crystal & symmetry & method & result \\
\hline
hexagonal MgZnAl & P-62m & revTPSS & unit cell volume 154.0 Å³; number of atoms in the cell 9; volume per atom 17.11 Å³ \\
Cu & Fm-3m & CHGNet 0.3.0 (machine-learned potential) & conventional cell volume 47.31 Å³; number of atoms in the cell 4 \\
NiPuCl6 & R-3 & r2SCAN+U & unit-cell volume (hexagonal axes, Z = 3) 596.6 Å³ \\
Ruddlesden-Popper Ba2ZrO4 & I4/mmm & hybrid DFT (HSE06) & volume of the conventional unit cell 235.2 Å³; number of atoms in the cell 14; volume per atom 16.80 Å³ \\